According to r2SCAN+rVV10, CaLaN (P3m1) has a bulk resistivity times mean free path along the axis where the product is largest of 39.1 ×10⁻¹⁶ Ω m².

According to r2SCAN+rVV10, GaCa4N (Cmcm, #63) has a bulk resistivity times mean free path along the axis where the product is largest of 169 ×10⁻¹⁶ Ω m² and a transport spin polarization of 34 %.

At the r2SCAN level, MnPd9Al2 (P4/mmm) shows a bulk resistivity times mean free path along the axis where the product is largest of 13.1 ×10⁻¹⁶ Ω m² and a transport spin polarization of -3 %.

At the r2SCAN level, Pu2PdRbS4 (Cmcm, #63) shows a bulk resistivity times mean free path along the axis where the product is largest of 986 ×10⁻¹⁶ Ω m² and a transport spin polarization of 74 %.

According to r2SCAN, AuAgLa2 (Pmc21, #26) has a bulk resistivity times mean free path along the axis where the product is largest of 32.7 ×10⁻¹⁶ Ω m².

At the r2SCAN level, MgZrSb (I4/mmm) shows a bulk resistivity times mean free path along the axis where the product is largest of 161 ×10⁻¹⁶ Ω m².

According to r2SCAN, In2FeSc6 (P-62m, #189) has a bulk resistivity times mean free path along the axis where the product is largest of 69.6 ×10⁻¹⁶ Ω m² and a transport spin polarization of -6 %.

At the r2SCAN level, Ga3PtCa2 (Cm, #8) shows a bulk resistivity times mean free path along the axis where the product is largest of 35.3 ×10⁻¹⁶ Ω m².

According to r2SCAN, Rh2La2Ge (C2/c, #15) has a bulk resistivity times mean free path along the axis where the product is largest of 27.8 ×10⁻¹⁶ Ω m².

At the r2SCAN level, Pr7Ni3 (P63mc) shows a bulk resistivity times mean free path along the axis where the product is largest of 34.3 ×10⁻¹⁶ Ω m².

According to r2SCAN, PdGe (P63/mmc, #194) has a bulk resistivity times mean free path along the axis where the product is largest of 9.16 ×10⁻¹⁶ Ω m².

According to r2SCAN, NiFeY (Imma, #74) has a bulk resistivity times mean free path along the axis where the product is largest of 15.3 ×10⁻¹⁶ Ω m² and a transport spin polarization of 18 %.

At the r2SCAN level, Pt9Mn2Sc (P4/mmm, #123) shows a bulk resistivity times mean free path along the axis where the product is largest of 11.6 ×10⁻¹⁶ Ω m² and a transport spin polarization of 12 %.

At the r2SCAN level, MgYSi3 (Cmcm, #63) shows a bulk resistivity times mean free path along the axis where the product is largest of 18.4 ×10⁻¹⁶ Ω m².

According to r2SCAN+U+rVV10, HgVCl3 (P-1) has a bulk resistivity times mean free path along the axis where the product is largest of 521 ×10⁻¹⁶ Ω m² and a transport spin polarization of -30 %.

At the r2SCAN level, Au3CuBa2Ge4 (P-4m2, #115) shows a bulk resistivity times mean free path along the axis where the product is largest of 36.9 ×10⁻¹⁶ Ω m².